First-principles data

r2SCAN+rVV10 run on amorphous C53Si47 (2.406 g/cc) (remark: a learned potential made the glass; the glass is under strong stress; this method failed its lab check; its conductivities tend to be low) finished: thermal conductivity at room temperature from Allen-Feldman theory = 1.12 W/mK, Dth at room temperature = 0.594 mm²/s
r2SCAN+rVV10 run on amorphous Ge42Se34As24 (remark: a learned potential made the glass; this method failed its lab check; its conductivities tend to be low) finished: thermal conductivity at room temperature from Allen-Feldman theory = 0.211 W/mK, Dth at room temperature = 0.138 mm²/s
r2SCAN+rVV10 run on amorphous La2O3-SiO2-HfO2-Ta2O5 (molar ratio 45.5:29.9:20.9:3.7) (remark: a learned potential made the glass; this method failed its lab check; its conductivities tend to be low) finished: thermal conductivity at room temperature from Allen-Feldman theory = 0.662 W/mK, Dth at room temperature = 0.309 mm²/s
r2SCAN+rVV10 run on amorphous HfO2-Lu2O3-La2O3 (molar ratio 66.7:18.7:14.7) (remark: a learned potential made the glass; this method failed its lab check; its conductivities tend to be low) finished: thermal conductivity at room temperature from Allen-Feldman theory = 0.761 W/mK, Dth at room temperature = 0.321 mm²/s
r2SCAN+rVV10 run on amorphous As24Ga14Sb14Se48 (remark: a learned potential made the glass; this method failed its lab check; its conductivities tend to be low) finished: thermal conductivity at room temperature from Allen-Feldman theory = 0.168 W/mK, Dth at room temperature = 0.120 mm²/s
r2SCAN+rVV10 run on amorphous SiO2-MgO (molar ratio 51:49) (remark: a learned potential made the glass; this method failed its lab check; its conductivities tend to be low) finished: thermal conductivity at room temperature from Allen-Feldman theory = 1.07 W/mK, Dth at room temperature = 0.481 mm²/s
r2SCAN+rVV10 run on amorphous SiO2-MgO-Al2O3 (molar ratio 59.6:34:6.4) (remark: a learned potential made the glass; this method failed its lab check; its conductivities tend to be low) finished: thermal conductivity at room temperature from Allen-Feldman theory = 1.03 W/mK, Dth at room temperature = 0.491 mm²/s
r2SCAN+rVV10 run on amorphous Al2O3-Lu2O3-SiO2 (molar ratio 50.5:29.7:19.8) (remark: a learned potential made the glass; this method failed its lab check; its conductivities tend to be low) finished: thermal conductivity at room temperature from Allen-Feldman theory = 0.802 W/mK, Dth at room temperature = 0.349 mm²/s
r2SCAN+rVV10 run on amorphous Ge48In11S25Se16 (remark: a learned potential made the glass; this method failed its lab check; its conductivities tend to be low) finished: thermal conductivity at room temperature from Allen-Feldman theory = 0.250 W/mK, Dth at room temperature = 0.156 mm²/s
r2SCAN+rVV10 run on amorphous HfO2-SrO (molar ratio 54:46) (remark: a learned potential made the glass; this method failed its lab check; its conductivities tend to be low) finished: thermal conductivity at room temperature from Allen-Feldman theory = 0.659 W/mK, Dth at room temperature = 0.305 mm²/s